Computed values

Zr3Al (space group Pm-3n) by r2SCAN → E above hull 53 meV per atom, E_coh per atom 5.42 eV atom⁻¹, N(E_F) 0.92 per eV per atom, bare Sommerfeld coefficient 8.64 mJ/(mol K²), mass density 5.86 g/cm3 [measured: Zr3Al (Pm-3m): density 5.971 g/cm³ (X-ray density)]
BaSrAgGe (space group F-43m, no. 216) by r2SCAN → E above hull 120 meV per atom, E_coh per atom 3.06 eV atom⁻¹, N(E_F) 0.70 per eV per atom, bare Sommerfeld coefficient 6.64 mJ/(mol K²), mass density 5.43 g/cm3